r²SCAN gives C_N[0] (site 3 of 3) in Hf6CN5 (P2/m, monoclinic) (24-atom supercell, elemental reference states) a defect formation enthalpy ΔH_f of 1.13 eV.
PET-MAD-S 1.6 (machine-learned potential) gives V_Hf[0] (site 3 of 3) in Hf3Ta2S2Se8 (Cm, monoclinic) (30-atom supercell, elemental reference states) (remark: doubtful: it includes the strain energy of another functional's geometry) a defect formation enthalpy ΔH_f of 5.64 eV.
r²SCAN gives V_Sc[0] (8-fold site) in Sc3Rh4Ga intermetallic (R-3m, rhombohedral) (32-atom supercell, elemental reference states) a defect formation enthalpy ΔH_f of 3.63 eV.
GGA-PBEsol gives Br_i[0] in cesium tin bromide CsSn2Br5 (Fmmm, orthorhombic) (32-atom supercell, elemental reference states) a defect formation enthalpy ΔH_f of 1.11 eV.
r²SCAN gives V_Ba[0] in BaSrTi2O6 (BST50) (P4/mmm, tetragonal) (μ_Ba at the Ba-rich limit) a defect formation enthalpy ΔH_f of 9.31 eV.
r²SCAN predicts that V_O[0] in tetragonal lanthanum oxyfluoride (μ_O at the O-rich limit) has a defect formation enthalpy ΔH_f of 7.13 eV.
r²SCAN gives a neutral As-on-Sb antisite in InAl3As3Sb (P3m1) (32-atom cell, from the pure elements) a defect formation enthalpy ΔH_f of -0.80 eV.
r²SCAN predicts that a neutral Ag vacancy in Ag2Ga2TeSe3 (C2) (Ag-rich) has a defect formation enthalpy ΔH_f of 0.59 eV.
optB88-vdW predicts that Hg_I[0] (site 4 of 5) in silver mercury iodide AgHg2I5 (P1, triclinic) (32-atom supercell, elemental reference states) (remark: doubtful: it includes the strain energy of another functional's geometry) has a defect formation enthalpy ΔH_f of 2.18 eV.
r²SCAN gives a neutral Bi vacancy in Bi3In5S12 (C2/m) (site 4i at 0.45 0 0.29, Bi-rich) a defect formation enthalpy ΔH_f of 2.82 eV.
GGA-PBEsol predicts that a neutral N vacancy (next to 4 Hf and 2 Ti) in Hf2Ti2CN3 (P4/mmm) (32-atom cell, from the pure elements) has a defect formation enthalpy ΔH_f of 3.71 eV.
r2SCAN+rVV10 predicts that a neutral O vacancy (next to 2 Cr and 1 Te) in MnCr2TeO8 (Cmmm) (24-atom cell, from the pure elements) (remark: not the ground state) has a defect formation enthalpy ΔH_f of 3.34 eV.
r²SCAN gives V_Zn[0] in ZnS (zinc sulphide) (P3m1, trigonal) (1a position, fractional coordinates 0, 0, 0.25, zinc-rich environment) a defect formation enthalpy ΔH_f of 4.66 eV.
PET-OMAD-S (machine-learned potential) gives a neutral Ti-on-Ta antisite in TiTaAlN (P-6m2) (32-atom cell, from the pure elements) a defect formation enthalpy ΔH_f of -1.10 eV.
PET-OMat-S (machine-learned potential) gives V_Br[0] (site 1 of 2) in sodium lead manganese bromide Na2PbMnBr6 (R3, rhombohedral) (30-atom supercell, elemental reference states) a defect formation enthalpy ΔH_f of 2.69 eV.
GGA-PBEsol predicts that V_Li[0] (site 2 of 3) in Li3LaAt6 (C2, monoclinic) (30-atom supercell, elemental reference states) has a defect formation enthalpy ΔH_f of 2.89 eV.
PET-OMat-S (machine-learned potential) gives V_Ga[0] (next to 3 N) in Ga3N2As (P6_3mc, hexagonal) (48-atom supercell, elemental reference states) a defect formation enthalpy ΔH_f of 1.07 eV.
r²SCAN gives V_Cd[0] in copper cadmium gallium telluride CuCd2GaTe4 (I-42m, tetragonal) (32-atom supercell, elemental reference states) a defect formation enthalpy ΔH_f of 2.07 eV.
AM05 gives V_Mg[0] (next to 2 Ca, 9 Mg and 1 Pd) in CaMg11Pd intermetallic (P-1, triclinic) (26-atom supercell, elemental reference states) (remark: doubtful: it includes the strain energy of another functional's geometry) a defect formation enthalpy ΔH_f of 0.94 eV.
PET-MAD-S 1.6 (machine-learned potential) predicts that a neutral Si vacancy (site 4 of 4) in SnSi7Ge8 (Amm2) (32-atom cell, from the pure elements) has a defect formation enthalpy ΔH_f of 2.54 eV.
r²SCAN gives Te_Sn[0] (site 1 of 3) in gold tin telluride AuSn3Te4 (R3m, rhombohedral) (32-atom supercell, elemental reference states) a defect formation enthalpy ΔH_f of 1.05 eV.
r²SCAN gives V_Ge[0] in PtNi3GeSi3 (R3, rhombohedral) (32-atom supercell, elemental reference states) a defect formation enthalpy ΔH_f of -1.54 eV.
HSE gives V_Al[0] in Y2PtAl intermetallic (P4/mmm, tetragonal) (32-atom supercell, elemental reference states) (remark: doubtful: it includes the strain energy of another functional's geometry) a defect formation enthalpy ΔH_f of 1.16 eV.
HSE gives La_Pt[0] in CaLaPt2Ni6B2 (P6/mmm, hexagonal) (36-atom supercell, elemental reference states) (remark: doubtful: it includes the strain energy of another functional's geometry) a defect formation enthalpy ΔH_f of 0.98 eV.
HSE predicts that a neutral Mg vacancy (next to 2 In and 10 Mg) in Mg14InBi (P-6m2) (48-atom cell, from the pure elements) (remark: doubtful: it includes the strain energy of another functional's geometry) has a defect formation enthalpy ΔH_f of 0.55 eV.
r²SCAN predicts that V_Cu[0] in Sr2Cu2ZnO2S2 (I4/mmm, tetragonal) (μ_Cu at the Cu-rich limit) has a defect formation enthalpy ΔH_f of -0.20 eV.
GGA-PBEsol gives V_O[0] in spinel zinc gallate (μ_O at the O-rich limit) a defect formation enthalpy ΔH_f of 4.92 eV.
r²SCAN predicts that a neutral Ca vacancy in Ca3CuIrO6 (C2/c) (site 8f at 0.19 0.42 0.38, Ca-rich) has a defect formation enthalpy ΔH_f of 6.21 eV.
r²SCAN predicts that V_Ca[0] in CaGe2O5 (Pbam, orthorhombic) (μ_Ca at the Ca-rich limit) has a defect formation enthalpy ΔH_f of 11.10 eV.
GGA-PBEsol predicts that Ca_Ni[0] in calcium palladium nickel boride CaPdNi3B (P6/mmm, hexagonal) (36-atom supercell, elemental reference states) has a defect formation enthalpy ΔH_f of 2.22 eV.
PET-OMat-S (machine-learned potential) predicts that a neutral Ni-on-Co antisite in CoNi6Sb (P4/mmm) (32-atom cell, from the pure elements) has a defect formation enthalpy ΔH_f of -0.07 eV.
BEEF-vdW predicts that V_Ni[0] (next to 8 Co, 2 Cu and 2 Ni) in Co6Ni3Cu intermetallic (Amm2, orthorhombic) (30-atom supercell, elemental reference states) (remark: doubtful: it includes the strain energy of another functional's geometry) has a defect formation enthalpy ΔH_f of 1.45 eV.